Calculated properties

* CdSnSb2 (I-42d, no. 122), (101) surface plane, half a layer of Cd termination above Sb and Sn: r2SCAN+rVV10 work function φ 4.8 eV
* Sr2LaZn (P4mm, no. 99): r²SCAN C11 46.5 GPa, C12 8.9 GPa, C13 12.0 GPa, C33 31.7 GPa, C44 13.1 GPa, C66 14.5 GPa